According to MACE-MPA-0 (machine-learned potential), Mg2Pt3W in P4/mmm has a lowest optical phonon at the zone centre (negative if imaginary) of 57.62 cm⁻¹.

At the HSE06+D3 level, Cl in Cmce (at 4 GPa) shows a lowest optical phonon at the zone centre (negative if imaginary) of 57.56 cm⁻¹.

According to DFT (PBEsol), NOV in I41md has a lowest optical phonon at the zone centre (negative if imaginary) of -253.8 cm⁻¹.

At the DFT (r2SCAN) level, CdO4Zn3 in R-3m shows a lowest optical phonon at the zone centre (negative if imaginary) of 81.42 cm⁻¹.